compound  space group  theory  volume [Å3/atom]
Fe3Rh4Si  I4/mmm  HISS  13.0
ordered Sn0.5Ge0.5S0.5Se0.5  R3m, no. 160  MS0  23.9
CaMgZnGa2  I-4m2, no. 119  r2SCAN meta-GGA  20.4
Ba2TcSi7O18  P312, no. 149  r2SCANh  12.9
CaHf2TiN4  Imma, no. 74  r2SCAN meta-GGA  11.7
Ba4Al3Si  Pmm2, no. 25  r2SCAN meta-GGA  36.7
α-yttrium trialuminide  -  optB86b-vdW  19.5
Ti3Al4  I4/mmm  BEEF-vdW  16.3